Computed values

skutterudite nickel triphosphide, compare: mixture by PBEsol => E_g (PBEsol) 0.00 eV